First-principles data

r²SCAN gives the H8 Hf1 Sc3 (112) surface (I4/mmm) a vacuum work function of 3.2 eV.